First-principles data

We ran PET-OMat-S (machine-learned potential) on lithium nickel vanadate in Cmcm, #63 and found that its unit cell volume (28 atoms) is 305.6 Å³ and its volume per atom is 10.92 Å³.